DFT results

r2SCAN+U predicts that NiFr2F4 (I4/mmm) has a Néel temperature of 54 K, a TMF of 133 K, a Weiss temperature θW of -136 K, a spin wave (SW) bandwidth WSW of 34 meV and a spin-wave velocity along the fastest direction of 16 km s⁻¹.
HSE06 + spin-orbit coupling gives holes in Ag3Sn2Si3P6 (I-43m) a Seebeck coefficient (1e+18 cm⁻³ doping, 300 K) of 648 μV K⁻¹, a Seebeck coefficient (1e+19 cm⁻³ doping, 300 K) of 449 μV K⁻¹, a Seebeck coefficient (1e+20 cm⁻³ doping, 300 K) of 249 μV K⁻¹ and a Seebeck coefficient (1e+21 cm⁻³ doping, 300 K) of 44 μV K⁻¹.
r²SCAN gives AuAgZrHf (P4mm) an electric field gradient asymmetry η at the hafnium nucleus of 0.00, an electric field gradient Vzz at Zr of 4.78 ×10²¹ V/m² and an electric field gradient asymmetry η at the zirconium nucleus of 0.00.
r2SCAN and r2SCAN+rVV10 gives Cs2Te2 (Pbam) a static relative permittivity of 8.0.